Crystal  Space group  Method  Result
Mn3IrSi  P213  r2SCAN  log moment slope with log volume 0.71; hydrostatic bulk modulus 145 GPa
W2Co3Ni3  R32  r2SCAN  log moment slope with log volume 11.7; hydrostatic bulk modulus 242 GPa
Zn₅Fe₄  #139  r2SCAN  log moment slope with log volume 0.58; hydrostatic bulk modulus 124 GPa
Fe₃Ba₂O₈  #2  r2SCAN+U  log moment slope with log volume 0.22; hydrostatic bulk modulus 87.4 GPa
CoFeMn₂  #216  r2SCAN  log moment slope with log volume 0.69; hydrostatic bulk modulus 122 GPa
ZnCo₈Zr₃  #160  r2SCAN  log moment slope with log volume 1.62; hydrostatic bulk modulus 162 GPa
Nb₃CoS₆  #182  r2SCAN  log moment slope with log volume 0.59; hydrostatic bulk modulus 82.7 GPa
V₂Mn₃Si₃O₁₂  #2  r2SCAN+U  log moment slope with log volume 0.02; hydrostatic bulk modulus 161 GPa
Zr5Mn4Fe  P4/mmm  r2SCAN  log moment slope with log volume 1.01; hydrostatic bulk modulus 80.8 GPa
NiCo₂Nb  #123  r2SCAN  log moment slope with log volume 2.36; hydrostatic bulk modulus 234 GPa
GaCo₆V  #123  r2SCAN  log moment slope with log volume 1.72; hydrostatic bulk modulus 142 GPa
GaPd₆Fe  #123  r2SCAN  log moment slope with log volume 0.34; hydrostatic bulk modulus 180 GPa
GaRuMnV  #216  r2SCAN  log moment slope with log volume 2.10; hydrostatic bulk modulus 162 GPa
AgCu4(AsO4)3  C2/c  r2SCAN  log moment slope with log volume 0.05; hydrostatic bulk modulus 74.6 GPa
Sc6CoTe2  P-62m  r2SCAN  log moment slope with log volume 2.29; hydrostatic bulk modulus 73.1 GPa
Pt₃Eu₂Si₅  #72  r2SCAN  log moment slope with log volume 0.02